Computed values

Q: What does r2SCAN meta-GGA give for Hf1 Na4 O4 [P-1, triclinic]?
A: The average QTAIM atomic volume of Na is 9.1 Å^3, the average QTAIM atomic volume of Hf is 13.3 Å^3 and the average QTAIM atomic volume of O is 21.1 Å^3.

Task: estimate the r2SCAN meta-GGA result for As2 Ba4 S1 [I-42d, tetragonal].
Answer: n (E ⊥ c) 2.714 and refractive index for polarisation parallel to the c-axis 2.773

Task: estimate the r²SCAN+rVV10 result for Ga1 La4 Se2 Te1 [P2/m, monoclinic].
Answer: incompressibility 63 GPa

Task: estimate the HSE06 hybrid DFT result for Br1 F2 N3 Sr6 [P-3m1, trigonal].
Answer: calculated lowest direct bandgap 2.74 eV and calculated Eg (with SOC) 2.60 eV